DFT results

Crystal, Symmetry, Method, Result
HfBe₁₃, Fm3̄c, r²SCAN, unit-cell volume (Z = 8) 985.6 Å³; volume per atom 8.800 Å³
CoNiGeSi₃, R3m, SevenNet-0 (machine-learned potential), unit-cell volume (hexagonal axes) 243.9 Å³; number of formula units Z 3; volume per atom 13.55 Å³
BaFeBO4, P312, r²SCAN+U, unit-cell volume (Z = 2) 187.3 Å³
CuAgS, C2/m, r²SCAN+D3(BJ), unit-cell volume (12 atoms) 192.7 Å³